Computed values

crystal	symmetry	functional	result
Sr2Pd2Bi3	Cmcm	r²SCAN+rVV10	energy above hull (E_hull) 45 meV per atom; cohesive energy Ec 3.62 eV per atom; total density of states (TDOS) at EF 0.33 per eV per atom; Sommerfeld parameter γ from the bare DOS at EF 5.46 mJ/(mol K²); theoretical density 8.76 g cm⁻³; heat of formation with spin-orbit effects included -0.675 eV per atom
hexagonal Sc₄InC₂Bi	P6̄m2	DFT (r2SCAN)	energy above hull (E_hull) 1 meV per atom; cohesive energy Ec 5.23 eV per atom; total density of states (TDOS) at EF 0.38 per eV per atom; Sommerfeld parameter γ from the bare DOS at EF 7.12 mJ/(mol K²); theoretical density 5.86 g cm⁻³; heat of formation with spin-orbit effects included -0.723 eV per atom
Ba2AuIn3	Cm	DFT (r2SCAN)	energy above hull (E_hull) 40 meV per atom; cohesive energy Ec 3.10 eV per atom; total density of states (TDOS) at EF 0.64 per eV per atom; Sommerfeld parameter γ from the bare DOS at EF 9.00 mJ/(mol K²); theoretical density 7.26 g cm⁻³; heat of formation with spin-orbit effects included -0.660 eV per atom
LaIr3Al2	P6/mmm	DFT (r2SCAN)	energy above hull (E_hull) 40 meV per atom; cohesive energy Ec 6.33 eV per atom; total density of states (TDOS) at EF 0.58 per eV per atom; Sommerfeld parameter γ from the bare DOS at EF 8.22 mJ/(mol K²); theoretical density 12.14 g cm⁻³; heat of formation with spin-orbit effects included -0.905 eV per atom
TiNbP	Pnma	DFT (r2SCAN)	energy above hull (E_hull) 0.0 meV per atom; cohesive energy Ec 5.93 eV per atom; total density of states (TDOS) at EF 0.35 per eV per atom; Sommerfeld parameter γ from the bare DOS at EF 2.49 mJ/(mol K²); theoretical density 6.34 g cm⁻³
orthorhombic Hf₂RhIr	Cmcm	DFT (r2SCAN)	energy above hull (E_hull) 43 meV per atom; cohesive energy Ec 7.31 eV per atom; total density of states (TDOS) at EF 0.32 per eV per atom; Sommerfeld parameter γ from the bare DOS at EF 3.00 mJ/(mol K²); theoretical density 15.33 g cm⁻³; heat of formation with spin-orbit effects included -0.987 eV per atom
orthorhombic Sr₈Ca₂Ag	Immm	DFT (r2SCAN)	energy above hull (E_hull) 54 meV per atom; cohesive energy Ec 1.95 eV per atom; total density of states (TDOS) at EF 0.72 per eV per atom; Sommerfeld parameter γ from the bare DOS at EF 18.6 mJ/(mol K²); theoretical density 2.72 g cm⁻³
Nb2MoIr	P4/mmm	DFT (r2SCAN)	energy above hull (E_hull) 67 meV per atom; cohesive energy Ec 6.73 eV per atom; total density of states (TDOS) at EF 0.74 per eV per atom; Sommerfeld parameter γ from the bare DOS at EF 6.96 mJ/(mol K²); theoretical density 11.98 g cm⁻³; heat of formation with spin-orbit effects included -0.326 eV per atom
triclinic NdFeGe₂	P1̄	DFT (r2SCAN)	energy above hull (E_hull) 52 meV per atom; total density of states (TDOS) at EF 0.41 per eV per atom; Sommerfeld parameter γ from the bare DOS at EF 3.84 mJ/(mol K²); theoretical density 7.40 g cm⁻³; total magnetic moment μ_tot excluding 4f electrons 0.00 μB per formula unit
orthorhombic AgAlSbS₄	Imma	DFT (r2SCAN)	energy above hull (E_hull) 68 meV per atom; cohesive energy Ec 3.54 eV per atom; total density of states (TDOS) at EF 0.31 per eV per atom; Sommerfeld parameter γ from the bare DOS at EF 5.11 mJ/(mol K²); theoretical density 4.33 g cm⁻³; heat of formation with spin-orbit effects included -0.558 eV per atom
hexagonal Ti₅BBi₃	P6₃/mcm	DFT (r2SCAN)	energy above hull (E_hull) 65 meV per atom; cohesive energy Ec 4.39 eV per atom; total density of states (TDOS) at EF 0.36 per eV per atom; Sommerfeld parameter γ from the bare DOS at EF 7.65 mJ/(mol K²); theoretical density 8.92 g cm⁻³; heat of formation with spin-orbit effects included -0.298 eV per atom
monoclinic Ta₂WTe₆	C2/m	r²SCAN+rVV10	energy above hull (E_hull) 31 meV per atom; cohesive energy Ec 4.75 eV per atom; total density of states (TDOS) at EF 0.24 per eV per atom; Sommerfeld parameter γ from the bare DOS at EF 5.22 mJ/(mol K²); theoretical density 9.13 g cm⁻³; heat of formation with spin-orbit effects included -0.283 eV per atom
hexagonal Mg₄PdPtGe₂	P6̄m2	DFT (r2SCAN)	energy above hull (E_hull) 47 meV per atom; cohesive energy Ec 3.57 eV per atom; total density of states (TDOS) at EF 0.21 per eV per atom; Sommerfeld parameter γ from the bare DOS at EF 4.00 mJ/(mol K²); theoretical density 6.38 g cm⁻³; heat of formation with spin-orbit effects included -0.515 eV per atom
hexagonal La₂RuIn₃	P6₃/mmc	DFT (r2SCAN)	energy above hull (E_hull) 66 meV per atom; cohesive energy Ec 4.08 eV per atom; total density of states (TDOS) at EF 0.31 per eV per atom; Sommerfeld parameter γ from the bare DOS at EF 4.32 mJ/(mol K²); theoretical density 8.19 g cm⁻³
orthorhombic YNi₆Al₆	Immm	DFT (r2SCAN)	energy above hull (E_hull) 67 meV per atom; cohesive energy Ec 4.72 eV per atom; total density of states (TDOS) at EF 0.57 per eV per atom; Sommerfeld parameter γ from the bare DOS at EF 17.6 mJ/(mol K²); theoretical density 5.77 g cm⁻³
tetragonal BaCa₁₉	P4/mmm	DFT (r2SCAN)	energy above hull (E_hull) 9 meV per atom; cohesive energy Ec 2.07 eV per atom; total density of states (TDOS) at EF 1.26 per eV per atom; Sommerfeld parameter γ from the bare DOS at EF 59.6 mJ/(mol K²); theoretical density 1.69 g cm⁻³